Calculated properties

Task: estimate the r²SCAN result for rhombohedral Mg$_{3}$Cu$_{2}$S$_{4}$ (R$\bar{3}$m).
Answer: mass density 3.70 g cm⁻³, E$_{compound}$ − E$_{competing}$ phases 36 meV/atom and atomisation energy per atom 3.90 eV/atom

Task: estimate the r²SCAN result for rhombohedral Cu$_{3}$NaTe$_{2}$ (R$\bar{3}$m).
Answer: mass density 6.29 g cm⁻³, E$_{compound}$ − E$_{competing}$ phases 59 meV/atom and atomisation energy per atom 3.17 eV/atom